First-principles data

crystal; space group; functional; result
CrMn6C3; P63mc; PBE; "volume of the unit cell 179.2 Å³; number of atoms in the cell 20; volume per atom 8.960 Å³"
CaCu2SiAs; I4mm; PET-OMat-S (machine-learned potential); volume of the unit cell (Z = 2) 169.9 Å³
Li₄RuRhSi₃; P3m1; r2SCAN; volume of the unit cell (Z = 1) 119.8 Å³
Cs₃NbO₄; I4̄2m; r2SCAN; "volume of the unit cell 442.4 Å³; number of formula units Z 2; volume per atom 27.65 Å³"
Ge₂Sn; P3̄m1; PBE; volume of the unit cell (Z = 2) 168.3 Å³
NaAl₂SnP₃; R3m; r2SCAN+rVV10; volume of the unit cell (hexagonal axes, 21 atoms) 474.4 Å³
CeIrCoSi2; I-4m2; LDA; "volume of the unit cell (10 atoms) 154.3 Å³; volume per atom 15.43 Å³"
AuAsF4; Cmmm; PBE; "volume of the unit cell 213.9 Å³; number of atoms in the cell 12"
Na₃ScP₂O₈; C2/m; SevenNet-0+D3(BJ) (machine-learned potential); volume of the unit cell (28 atoms) 329.9 Å³
PdTl₆O₂; P3̄1m; HSE06; "volume of the unit cell (Z = 1) 219.9 Å³; volume per atom 24.43 Å³"
LuScH₂O₂; P4̄m2; r2SCAN; "volume of the unit cell 63.30 Å³; number of formula units Z 1; volume per atom 10.55 Å³"
MgLu2HfO6; R-3; MACE-MPA-0 (machine-learned potential); "volume of the unit cell (hexagonal axes) 384.2 Å³; number of formula units Z 3"